r²SCAN predicts that Cs2HgZnF6 in R-3m has an ε_∞ (r2SCAN) of 2.82.

r²SCAN gives Ga₂LiNaTe₄ in I4̄ an ε_∞ (r2SCAN) of 6.29.

r²SCAN gives CsTl7(TeO3)4 in P1 an ε_∞ (r2SCAN) of 4.70.

r²SCAN predicts that Cl₆SeTl₂ in Fm3̄m has an ε_∞ (r2SCAN) of 4.56.

r²SCAN predicts that NaSrP in P-62m has an ε_∞ (r2SCAN) of 6.71.

r²SCAN predicts that KLiMgS2 in I-4m2 has an ε_∞ (r2SCAN) of 3.49.

r²SCAN predicts that LaSiBO5 in P31 has an ε_∞ (r2SCAN) of 3.27.

r²SCAN gives AgP₂SbSe₆ in P2₁ an ε_∞ (r2SCAN) of 10.05.

r²SCAN predicts that GeLi₂O₆Te in R3 has an ε_∞ (r2SCAN) of 3.32.

r²SCAN predicts that CaCs₂Te₂ in Ibam has an ε_∞ (r2SCAN) of 3.69.

r²SCAN gives NNbO₃Sr₂ in Immm an ε_∞ (r2SCAN) of 6.30.

r²SCAN predicts that stishovite (SiO2) in P42/mnm has an ε_∞ (r2SCAN) of 3.23. In the lab, SiO2 (amorphous) shows an electronic permittivity of 2.15 (high-frequency dielectric constant).

r²SCAN gives InLiMg₂Te₄ in Pmn2₁ an ε_∞ (r2SCAN) of 5.60.

r²SCAN gives α-thorium orthosilicate an ε_∞ (r2SCAN) of 3.51.

r²SCAN gives Li3ClF6 in Cm an ε_∞ (r2SCAN) of 2.21.

r²SCAN gives CuKSe in I4/m an ε_∞ (r2SCAN) of 6.10.